| formula | space group | theory | result |
|---|---|---|---|
| CaSnN2 | R-3m | r²SCAN | unit-cell volume (hexagonal axes) 157.2 Å³; number of atoms in the cell 12 |
| A15 SnV3 | #223 | PBEsol | volume of the unit cell 117.7 Å³; number of formula units Z 2; volume per atom 14.71 Å³ |
| tetragonal PdCo8 | #139 | r²SCAN | volume of the conventional unit cell 204.7 Å³; number of atoms in the cell 18; volume per atom 11.37 Å³ |
| monoclinic Al2LaBa3O8 | #13 | r²SCAN | unit cell volume 468.7 Å³; number of formula units Z 2 |